r2SCAN run on Lu4SnGe3O14 [R-3m] finished: onset of strong absorption (10 per μm) = 5.431 eV, reflectance at 589 nm = 11.79 %, refractive index at 589 nm = 2.046, extinction coefficient at 589 nm = 0.000, refractive index at 193 nm = 2.437, extinction coefficient at 193 nm = 0.444
r2SCAN run on Hf4Pt4InGaSb2 [I-4] finished: onset of strong absorption (10 per μm) = 1.967 eV, reflectance at 589 nm = 47.24 %, refractive index at 589 nm = 5.269, extinction coefficient at 589 nm = 0.802, refractive index at 193 nm = 2.250, extinction coefficient at 193 nm = 2.474
r2SCAN run on Pb2GeO4 [I4/mmm], on the lattice of Ca2GeO4 finished: onset of strong absorption (10 per μm) = 2.808 eV, reflectance at 589 nm = 21.46 %, refractive index at 589 nm = 2.726, extinction coefficient at 589 nm = 0.000, refractive index at 193 nm = 2.783, extinction coefficient at 193 nm = 1.589
GW (G0W0 from HSE06) run on Ba2TiGeO6 [P4/mmm] finished: onset of strong absorption (10 per μm) = 4.848 eV, reflectance at 589 nm = 13.77 %, refractive index at 589 nm = 2.180, extinction coefficient at 589 nm = 0.000, refractive index at 193 nm = 1.736, extinction coefficient at 193 nm = 0.885
r2SCAN run on cadmium lanthanum yttrium oxide (Cd2La3YO8) [Amm2] finished: onset of strong absorption (10 per μm) = 4.359 eV, reflectance at 589 nm = 14.19 %, refractive index at 589 nm = 2.209, extinction coefficient at 589 nm = 0.000, refractive index at 193 nm = 2.316, extinction coefficient at 193 nm = 1.265
r2SCAN+D3(BJ) run on krypton [R-3m] finished: onset of strong absorption (10 per μm) = 8.734 eV, reflectance at 589 nm = 3.396 %, refractive index at 589 nm = 1.452, extinction coefficient at 589 nm = 0.000, refractive index at 193 nm = 1.564, extinction coefficient at 193 nm = 0.000 [experimental value: Kr (solid, Fm-3m): refractive index 1.367 (at 589 nm, 67 K)]
r2SCAN run on lanthanum lutetium tantalum oxide (LaLu2TaO7) [Cmcm], +1.5% biaxial strain in the (001) plane, other dimensions held finished: onset of strong absorption (10 per μm) = 4.715 eV, reflectance at 589 nm = 13.48 %, refractive index at 589 nm = 2.160, extinction coefficient at 589 nm = 0.000, refractive index at 193 nm = 2.344, extinction coefficient at 193 nm = 0.942
r2SCAN run on CaLaBiZrO6 [R3] finished: onset of strong absorption (10 per μm) = 4.354 eV, reflectance at 589 nm = 14.62 %, refractive index at 589 nm = 2.238, extinction coefficient at 589 nm = 0.000, refractive index at 193 nm = 2.442, extinction coefficient at 193 nm = 1.706
B1WC run on lutetium tungstate [C2/c] finished: onset of strong absorption (10 per μm) = 5.321 eV, reflectance at 589 nm = 12.80 %, refractive index at 589 nm = 2.114, extinction coefficient at 589 nm = 0.000, refractive index at 193 nm = 2.562, extinction coefficient at 193 nm = 1.088
HSEsol run on Cd2PbSe2Te [P3m1], on the lattice of Cd2HgSe2Te finished: onset of strong absorption (10 per μm) = 2.215 eV, reflectance at 589 nm = 27.94 %, refractive index at 589 nm = 3.184, extinction coefficient at 589 nm = 0.411, refractive index at 193 nm = 1.465, extinction coefficient at 193 nm = 1.799
HSE12 run on BaGeAs2O8 [C2/m], -0.8% biaxial strain in the (001) plane finished: onset of strong absorption (10 per μm) = 6.925 eV, reflectance at 589 nm = 7.070 %, refractive index at 589 nm = 1.724, extinction coefficient at 589 nm = 0.000, refractive index at 193 nm = 2.002, extinction coefficient at 193 nm = 0.054
PBEsol run on lead(II) zirconate [R-3c], +3% shear strain between [1-100] and [0001] finished: onset of strong absorption (10 per μm) = 3.364 eV, reflectance at 589 nm = 22.88 %, refractive index at 589 nm = 2.833, extinction coefficient at 589 nm = 0.000, refractive index at 193 nm = 2.413, extinction coefficient at 193 nm = 2.300 [experimental value: unstrained PbZrO3 (Pbam): refractive index 2.16 (at 589 nm, least principal value)]
SCAN0 run on lead mercury selenide (PbHgSe2) [Pmc21] finished: onset of strong absorption (10 per μm) = 2.781 eV, reflectance at 589 nm = 24.29 %, refractive index at 589 nm = 2.943, extinction coefficient at 589 nm = 0.000, refractive index at 193 nm = 1.485, extinction coefficient at 193 nm = 1.837
LAK run on Ge4SeSTe2 [Pm], 1 + 1 superlattice finished: onset of strong absorption (10 per μm) = 1.098 eV, reflectance at 589 nm = 42.52 %, refractive index at 589 nm = 4.322, extinction coefficient at 589 nm = 1.323, refractive index at 193 nm = 1.135, extinction coefficient at 193 nm = 2.329
TPSSh run on francium potassium scandium chloride (Fr2KScCl6) [Fm-3m] finished: onset of strong absorption (10 per μm) = 5.488 eV, reflectance at 589 nm = 6.901 %, refractive index at 589 nm = 1.713, extinction coefficient at 589 nm = 0.000, refractive index at 193 nm = 1.617, extinction coefficient at 193 nm = 0.007
LDA run on BiSeI [P21/m] finished: onset of strong absorption (10 per μm) = 1.938 eV, reflectance at 589 nm = 44.41 %, refractive index at 589 nm = 4.887, extinction coefficient at 589 nm = 0.712, refractive index at 193 nm = 0.909, extinction coefficient at 193 nm = 1.285